With DFT-r2SCAN, we obtain for Ca3Ag3Ga8 (Immm) a spectral reflectance R(λ) at 450 nm of 60 %, a spectral reflectance R(λ) at 550 nm of 60 %, a spectral reflectance R(λ) at 633 nm of 62 % and a spectral reflectance R(λ) at 650 nm of 62 %.
With r2SCAN+rVV10, we obtain for orthorhombic Ba2BiSb2 (Immm, #71) a spectral reflectance R(λ) at 450 nm of 48 %, a spectral reflectance R(λ) at 550 nm of 46 %, a spectral reflectance R(λ) at 633 nm of 47 % and a spectral reflectance R(λ) at 650 nm of 48 %.
With DFT-r2SCAN, we obtain for Nb2PdGa3 (P63/mmc) a spectral reflectance R(λ) at 450 nm of 51 %, a spectral reflectance R(λ) at 550 nm of 53 %, a spectral reflectance R(λ) at 633 nm of 53 % and a spectral reflectance R(λ) at 650 nm of 52 %.
Calculations on triclinic InSn5 (P-1, #2) with DFT-r2SCAN yield a spectral reflectance R(λ) at 450 nm of 88 %, a spectral reflectance R(λ) at 550 nm of 86 %, a spectral reflectance R(λ) at 633 nm of 83 % and a spectral reflectance R(λ) at 650 nm of 82 %.
With DFT-r2SCAN, we obtain for SrLaPt8B2 (P6/mmm) a spectral reflectance R(λ) at 450 nm of 50 %, a spectral reflectance R(λ) at 550 nm of 53 %, a spectral reflectance R(λ) at 633 nm of 57 % and a spectral reflectance R(λ) at 650 nm of 57 %.
Calculations on tetragonal La2MgGa (P4/mmm, #123) with DFT-r2SCAN yield a spectral reflectance R(λ) at 450 nm of 62 %, a spectral reflectance R(λ) at 550 nm of 59 %, a spectral reflectance R(λ) at 633 nm of 60 % and a spectral reflectance R(λ) at 650 nm of 59 %.
With DFT-r2SCAN, we obtain for monoclinic Zr3CoZn (C2/m, #12) a spectral reflectance R(λ) at 450 nm of 52 %, a spectral reflectance R(λ) at 550 nm of 60 %, a spectral reflectance R(λ) at 633 nm of 63 % and a spectral reflectance R(λ) at 650 nm of 63 %.
Calculations on orthorhombic La3Ag4Si4 (Immm, #71) with DFT-r2SCAN yield a spectral reflectance R(λ) at 450 nm of 51 %, a spectral reflectance R(λ) at 550 nm of 49 %, a spectral reflectance R(λ) at 633 nm of 46 % and a spectral reflectance R(λ) at 650 nm of 46 %.
Calculations on orthorhombic La2AgIn (Pmm2, #25) with DFT-r2SCAN yield a spectral reflectance R(λ) at 450 nm of 51 %, a spectral reflectance R(λ) at 550 nm of 58 %, a spectral reflectance R(λ) at 633 nm of 59 % and a spectral reflectance R(λ) at 650 nm of 59 %.
Calculations on tetragonal Mg2Rh5SnB2 (P4/mbm, #127) with DFT-r2SCAN yield a spectral reflectance R(λ) at 450 nm of 45 %, a spectral reflectance R(λ) at 550 nm of 51 %, a spectral reflectance R(λ) at 633 nm of 50 % and a spectral reflectance R(λ) at 650 nm of 50 %.
With DFT-r2SCAN, we obtain for tetragonal Ca2Zn3Al5 (P-4m2, #115) a spectral reflectance R(λ) at 450 nm of 64 %, a spectral reflectance R(λ) at 550 nm of 60 %, a spectral reflectance R(λ) at 633 nm of 63 % and a spectral reflectance R(λ) at 650 nm of 62 %.
Calculations on cubic CaPd3Rh4O12 (Im-3, #204) with DFT-r2SCAN yield a spectral reflectance R(λ) at 450 nm of 42 %, a spectral reflectance R(λ) at 550 nm of 33 %, a spectral reflectance R(λ) at 633 nm of 33 % and a spectral reflectance R(λ) at 650 nm of 33 %.
Calculations on tetragonal La2CoGaSn (P4/mmm, #123) with DFT-r2SCAN yield a spectral reflectance R(λ) at 450 nm of 55 %, a spectral reflectance R(λ) at 550 nm of 50 %, a spectral reflectance R(λ) at 633 nm of 49 % and a spectral reflectance R(λ) at 650 nm of 49 %.
With DFT-r2SCAN, we obtain for rhombohedral Zr2PtZn16 (R3m, #160) a spectral reflectance R(λ) at 450 nm of 49 %, a spectral reflectance R(λ) at 550 nm of 49 %, a spectral reflectance R(λ) at 633 nm of 53 % and a spectral reflectance R(λ) at 650 nm of 54 %.
With DFT-r2SCAN, we obtain for CeGa2Al2 (I4/mmm) a spectral reflectance R(λ) at 450 nm of 59 %, a spectral reflectance R(λ) at 550 nm of 55 %, a spectral reflectance R(λ) at 633 nm of 56 % and a spectral reflectance R(λ) at 650 nm of 56 %.
With r2SCAN+rVV10, we obtain for monoclinic Nb2WSeS5 (Cm, #8) a spectral reflectance R(λ) at 450 nm of 38 %, a spectral reflectance R(λ) at 550 nm of 30 %, a spectral reflectance R(λ) at 633 nm of 27 % and a spectral reflectance R(λ) at 650 nm of 26 %.
With DFT-r2SCAN, we obtain for cubic Nb6GaAl (Pm-3, #200) a spectral reflectance R(λ) at 450 nm of 54 %, a spectral reflectance R(λ) at 550 nm of 59 %, a spectral reflectance R(λ) at 633 nm of 60 % and a spectral reflectance R(λ) at 650 nm of 59 %.
With DFT-r2SCAN, we obtain for orthorhombic Ca2Cu3Zn (Fmmm, #69) a spectral reflectance R(λ) at 450 nm of 56 %, a spectral reflectance R(λ) at 550 nm of 65 %, a spectral reflectance R(λ) at 633 nm of 65 % and a spectral reflectance R(λ) at 650 nm of 65 %.
Calculations on monoclinic Ba2Ir2Sn2N (C2/m, #12) with DFT-r2SCAN yield a spectral reflectance R(λ) at 450 nm of 36 %, a spectral reflectance R(λ) at 550 nm of 42 %, a spectral reflectance R(λ) at 633 nm of 43 % and a spectral reflectance R(λ) at 650 nm of 43 %.
Calculations on rhombohedral SrAu5 (R32, #155) with DFT-r2SCAN yield a spectral reflectance R(λ) at 450 nm of 45 %, a spectral reflectance R(λ) at 550 nm of 62 %, a spectral reflectance R(λ) at 633 nm of 67 % and a spectral reflectance R(λ) at 650 nm of 68 %.
Calculations on tetragonal BaRuInGa2 (P4/mmm, #123) with DFT-r2SCAN yield a spectral reflectance R(λ) at 450 nm of 46 %, a spectral reflectance R(λ) at 550 nm of 46 %, a spectral reflectance R(λ) at 633 nm of 45 % and a spectral reflectance R(λ) at 650 nm of 44 %.
Calculations on Sc2PdAu (Fm-3m) with DFT-r2SCAN yield a spectral reflectance R(λ) at 450 nm of 23 %, a spectral reflectance R(λ) at 550 nm of 34 %, a spectral reflectance R(λ) at 633 nm of 57 % and a spectral reflectance R(λ) at 650 nm of 59 %.
Calculations on monoclinic Y4PdPt3 (Pm, #6) with DFT-r2SCAN yield a spectral reflectance R(λ) at 450 nm of 47 %, a spectral reflectance R(λ) at 550 nm of 44 %, a spectral reflectance R(λ) at 633 nm of 44 % and a spectral reflectance R(λ) at 650 nm of 45 %.
Calculations on tetragonal LaPtAgAl2 (P4/nmm, #129) with DFT-r2SCAN yield a spectral reflectance R(λ) at 450 nm of 55 %, a spectral reflectance R(λ) at 550 nm of 55 %, a spectral reflectance R(λ) at 633 nm of 59 % and a spectral reflectance R(λ) at 650 nm of 61 %.